Calculated properties

hybrid DFT (HSE06) run on zincblende SeZn (#216), Ca interstitial migration, q = +2 finished: 3D migration energy barrier E_m = 1.08 eV
DFT (r2SCAN) run on Au₉LiPd₂ (#164) finished: lowest zone-center optical phonon frequency (negative if imaginary) = 46.10 cm^-1
r2SCAN+SOC run on YBiS3 (P21/m), holes finished: thermopower at 900 K for a doping level of 1e+18 cm⁻³ = 636 μV K⁻¹, thermopower at 900 K for a doping level of 1e+19 cm⁻³ = 438 μV K⁻¹, thermopower at 900 K for a doping level of 1e+20 cm⁻³ = 248 μV K⁻¹, thermopower at 900 K for a doping level of 1e+21 cm⁻³ = 107 μV K⁻¹
r2SCAN+rVV10 run on sulvanite-type Cu₃Te₄V, (100) face, outermost layer half a layer of Cu, subsurface 2 Te, from the bulk band edges finished: CBM depth below vacuum = 3.7 eV
r2SCAN+SOC run on BaMg2Pb2 (P4/nmm), holes (remark: The undoped crystal's own electrons and holes change the coefficient by 10 μV/K or more up to 10²¹ per cm³ at 300 K, up to 10²¹ at 600 K and up to 10²¹ at 900 K, and the second set's often at heavier doping and lower temperature too. Those values, of which some even have their sign reversed, hang on the overlap, and on giving electrons and holes the same relaxation time. r2SCAN can close a real gap. HSE06 gives these bands no gap) finished: thermopower at 600 K for a doping level of 1e+18 cm⁻³ = -36 μV K⁻¹, thermopower at 600 K for a doping level of 1e+19 cm⁻³ = -37 μV K⁻¹, thermopower at 600 K for a doping level of 1e+20 cm⁻³ = -41 μV K⁻¹, thermopower at 600 K for a doping level of 1e+21 cm⁻³ = -64 μV K⁻¹
DFT (r2SCAN) run on CdRu₄Sc₅ (#123) finished: volume-specific absorption cross-section σ_abs/V of a small sphere in H₂O (400–700 nm) = 15 μm²/μm³, volume-specific absorption cross-section σ_abs/V of a small sphere in H₂O (700–1350 nm) = 9.4 μm²/μm³
MACE-MPA-0 (machine-learned potential) run on CoS (#216) finished: ΔH_f = -0.4 eV/atom; vs experimental value: CoS (P63/mmc): formation enthalpy -80.8 kJ/mol (298 K)
DFT (r2SCAN) run on As₂CaZn₂ (#164) finished: r2SCAN band gap without spin-orbit coupling = 0.87 eV
PBEsol+SOC run on MnFe15 (Pm-3m) finished: DOS within ~0.4 eV of E_F = 1.153 states/eV per atom, maximum local spin moment = 2.294 Bohr magnetons, maximum on-site orbital magnetic moment (absolute value) = 0.053 Bohr magnetons
r2SCAN shifted to the HSE06 gap run on KAgCO3 (Pcca) finished: lowest photon energy with direct absorption coefficient α_dir ≥ 1 μm⁻¹ = 4.70 eV, calculated absorption onset relative to the band gap = 0.91 eV, lowest photon energy with direct absorption coefficient α_dir ≥ 10 μm⁻¹ = 4.92 eV, optical absorption coefficient for vertical transitions at a wavelength of 589 nm = 0.00 per μm, ideal solar cell efficiency η (thickness L = 0.5 μm, direct absorption) = 0.0 %
DFT (r2SCAN) run on Ca₈PZn₂ (#12) finished: NN Ca–P separation = 2.82 angstrom, NN Ca–Zn separation = 3.00 angstrom
PET-MAD-S 1.6 (machine-learned potential) run on ilmenite-type O₃SnZn (#148), [0001] axis strained uniaxially by +3.6% finished: lowest zone-center optical phonon frequency (negative if imaginary) = 108.4 cm^-1